| Crystal | Symmetry | System | Functional | Remark | Result |
|---|---|---|---|---|---|
| double perovskite Ba2MgWO6 | Fm-3m | electrons | r²SCAN + SOC | - | Seebeck coefficient at 900 K (doping 1e+18 per cm³) -777 μV/K; Seebeck coefficient at 900 K (doping 1e+19 per cm³) -579 μV/K; Seebeck coefficient at 900 K (doping 1e+20 per cm³) -381 μV/K; Seebeck coefficient at 900 K (doping 1e+21 per cm³) -188 μV/K |
| Ag2CdSiO4 | I-4 | holes | HSE06 + SOC | - | Seebeck coefficient at 900 K (doping 1e+18 per cm³) 664 μV/K; Seebeck coefficient at 900 K (doping 1e+19 per cm³) 471 μV/K; Seebeck coefficient at 900 K (doping 1e+20 per cm³) 277 μV/K; Seebeck coefficient at 900 K (doping 1e+21 per cm³) 113 μV/K |
| Sr$_2$IrTaO$_6$ | C2/m, no. 12 | free carriers (electrons) | HSE06 + SOC | - | Seebeck coefficient at 900 K (doping 1e+18 per cm³) -716 μV/K; Seebeck coefficient at 900 K (doping 1e+19 per cm³) -518 μV/K; Seebeck coefficient at 900 K (doping 1e+20 per cm³) -320 μV/K; Seebeck coefficient at 900 K (doping 1e+21 per cm³) -135 μV/K |
| NaY(BH$_4$)$_4$ (sodium yttrium borohydride) | Cmcm, no. 63 | hole transport | HSE06 + SOC | - | Seebeck coefficient at 900 K (doping 1e+18 per cm³) 821 μV/K; Seebeck coefficient at 900 K (doping 1e+19 per cm³) 622 μV/K; Seebeck coefficient at 900 K (doping 1e+20 per cm³) 424 μV/K; Seebeck coefficient at 900 K (doping 1e+21 per cm³) 224 μV/K |
| SrIn2N2 | P63/mmc | electrons | r²SCAN + SOC | The undoped crystal's own electrons and holes change the coefficient by 10 μV/K or more up to 10¹⁸ per cm³ at 900 K, and the second set's often at heavier doping and lower temperature too. Those values hang on the gap, and on giving electrons and holes the same relaxation time. r2SCAN usually makes a gap too narrow. HSE06 gives these bands a gap of 1.12 eV | Seebeck coefficient at 900 K (doping 1e+18 per cm³) -301 μV/K; Seebeck coefficient at 900 K (doping 1e+19 per cm³) -189 μV/K |
| baddeleyite-type tantalum oxynitride | - | free carriers (electrons) | HSE06 + SOC | - | Seebeck coefficient at 900 K (doping 1e+18 per cm³) -668 μV/K; Seebeck coefficient at 900 K (doping 1e+19 per cm³) -470 μV/K; Seebeck coefficient at 900 K (doping 1e+20 per cm³) -282 μV/K; Seebeck coefficient at 900 K (doping 1e+21 per cm³) -142 μV/K |
| K2PtCl4 (potassium tetrachloroplatinate) | P4/mmm | p-type conduction | HSE06 + SOC | - | Seebeck coefficient at 900 K (doping 1e+18 per cm³) 786 μV/K; Seebeck coefficient at 900 K (doping 1e+19 per cm³) 588 μV/K; Seebeck coefficient at 900 K (doping 1e+20 per cm³) 389 μV/K; Seebeck coefficient at 900 K (doping 1e+21 per cm³) 186 μV/K |
| IrGeP | Pmn2$_1$, no. 31 | hole transport | HSE06 + SOC | - | Seebeck coefficient at 900 K (doping 1e+18 per cm³) 176 μV/K; Seebeck coefficient at 900 K (doping 1e+19 per cm³) 359 μV/K; Seebeck coefficient at 900 K (doping 1e+20 per cm³) 292 μV/K; Seebeck coefficient at 900 K (doping 1e+21 per cm³) 160 μV/K |
| Na$_2$Cd$_3$(P$_2$O$_7$)$_2$ | P$\bar{1}$, no. 2 | hole transport | HSE06 + SOC | The holes are so heavy that they may hop rather than move in bands, which the calculation assumes | Seebeck coefficient at 900 K (doping 1e+18 per cm³) 822 μV/K; Seebeck coefficient at 900 K (doping 1e+19 per cm³) 623 μV/K; Seebeck coefficient at 900 K (doping 1e+20 per cm³) 425 μV/K; Seebeck coefficient at 900 K (doping 1e+21 per cm³) 229 μV/K |
| AgIn(SO$_4$)$_2$ | C2/m, no. 12 | hole transport | HSE06 + SOC | The holes are so heavy that they may hop rather than move in bands, which the calculation assumes | Seebeck coefficient at 900 K (doping 1e+18 per cm³) 822 μV/K; Seebeck coefficient at 900 K (doping 1e+19 per cm³) 624 μV/K; Seebeck coefficient at 900 K (doping 1e+20 per cm³) 425 μV/K; Seebeck coefficient at 900 K (doping 1e+21 per cm³) 223 μV/K |
| Bi$_2$PdO$_4$ | P4/ncc, no. 130 | hole transport | HSE06 + SOC | - | Seebeck coefficient at 900 K (doping 1e+18 per cm³) 739 μV/K; Seebeck coefficient at 900 K (doping 1e+19 per cm³) 544 μV/K; Seebeck coefficient at 900 K (doping 1e+20 per cm³) 345 μV/K; Seebeck coefficient at 900 K (doping 1e+21 per cm³) 134 μV/K |
| Ca3Al2Si2 | Immm | electrons | HSE06 + SOC | - | Seebeck coefficient at 900 K (doping 1e+18 per cm³) -2 μV/K; Seebeck coefficient at 900 K (doping 1e+19 per cm³) -2 μV/K; Seebeck coefficient at 900 K (doping 1e+20 per cm³) -2 μV/K; Seebeck coefficient at 900 K (doping 1e+21 per cm³) 0 μV/K |